Within DFT-PBEsol, rock salt GaN is found to have a unit cell volume of 75.13 Å³ and a number of formula units Z of 4.
Within hybrid DFT (HSE06), AuAlSnSe4 (I-4, No. 82) is found to have a unit cell volume (14 atoms) of 375.7 Å³ and a volume per atom of 26.83 Å³.
Within PET-OMat-S (machine-learned potential), WPt4Ag3 (I4/mmm) is found to have a unit cell volume (16 atoms) of 260.9 Å³.
Within DFT-PBEsol, Li4Br3Cl (Pm-3m, No. 221) is found to have a cell volume V of 151.7 Å³ and a number of formula units Z of 1.